DFT results

We ran HSE06 on LiMgPdSn-type MnCoNiAl and found that its total magnetic moment is 5.05 μB per formula unit.
When Mg2Hf3N (R3m) is calculated with r2SCAN (remark: the magnetic order is undecided), the total magnetic moment is 0.69 μB per formula unit.
We ran PBEsol on MnOF (P4_12_12) (remark: not the ground state) and found that its total magnetic moment is 4.00 μB per formula unit.
When InGeBi (Pnma) is calculated with r2SCAN+rVV10, the total magnetic moment is 0.00 μB per formula unit.
We ran r2SCAN+U on LiNiPO4 (Imma) and found that its total magnetic moment is 0.00 μB per formula unit.
When Ca2MnBiO6 (C2/m) is calculated with r2SCAN+rVV10 (remark: not the ground state), the total magnetic moment is 3.16 μB per formula unit.
We ran r2SCAN on intermetallic LiMgBi (Cmmm) and found that its total magnetic moment is 0.00 μB per formula unit.
We ran r2SCAN+rVV10 on SnMn2S6 (tin manganese sulfide) (P-3m1) (remark: another spin order may be lower) and found that its total magnetic moment is 6.00 μB per formula unit.
When Sr2FeNbO6 (strontium iron niobium oxide) (P4/mmm) is calculated with PBE (remark: other calculations of this phase find no net moment), the total magnetic moment is 3.80 μB per formula unit.
We ran r2SCAN on Li2Mn3Co3NiGe3 (Imm2) and found that its total magnetic moment is 12.76 μB per formula unit.
We ran r2SCAN on LaCu6Si2 (P4/mmm) and found that its total magnetic moment is 0.00 μB per formula unit.
We ran r2SCAN+rVV10 on GdAgMg8Hg22Te32 (P-42m) (remark: the magnetic order is undecided) and found that its total magnetic moment is 7.00 μB per formula unit.
When Si9P4H18 (R3) is calculated with r2SCAN, the total magnetic moment is 0.00 μB per formula unit.
When V2AgO6 (P-1) is calculated with HISS (remark: other calculations of this phase find no net moment), the total magnetic moment is 1.00 μB per formula unit.
We ran r2SCAN on intermetallic LiPdCdIn (F-43m) and found that its total magnetic moment is 0.00 μB per formula unit.
When Ca2TiRuO6 (P4/mmm) is calculated with PBE, the total magnetic moment is 0.18 μB per formula unit.
We ran r2SCAN on ZnGa2TiN4 (P3m1) and found that its total magnetic moment is 0.00 μB per formula unit.
We ran r2SCAN on intermetallic MgPd14Ga (P4/mmm) and found that its total magnetic moment is 0.00 μB per formula unit.
When La2FeMoO6 (P21/c) is calculated with r2SCAN+U, the total magnetic moment is 2.0 μB per formula unit.
When Sc3Se4 (scandium selenide) (C2/m) is calculated with r2SCAN+rVV10, the total magnetic moment is 0.00 μB per formula unit.
We ran r2SCAN on CuSc3SiS7 (P6_3) and found that its total magnetic moment is 0.00 μB per formula unit.
When Fe3NiSi4 (iron nickel silicide) (R3) is calculated with r2SCAN, the total magnetic moment is 2.12 μB per formula unit.
When TiTaO4 (Cmmm) is calculated with PBE, the total magnetic moment is 0.63 μB per formula unit.
We ran BLYP on rutile-type NiF2 and found that its total magnetic moment is 0.00 μB per formula unit.